Computed values

| Compound | Space group | Theory | States at Fermi level with spin-orbit coupling [per eV per atom] |
|---|---|---|---|
| tetragonal GeSb4Th5 | I4/m, no. 87 | r2SCAN+rVV10 | 0.66 |